Q: What does learned potential, on a structure that it relaxed and DFT didn't give for the Mn3N(001) surface (P4/nmm)?
A: The MLIP adsorption energy of H (MLIP-relaxed structure, no DFT relaxation) is 0.01 eV, the OH adsorption energy E_ads by machine-learned force field (MLFF-optimised geometry, not re-optimised with DFT) is 0.35 eV and the H adsorption energy minus OH adsorption energy from a machine-learned potential (geometry optimised with that potential, not DFT) is -0.34 eV.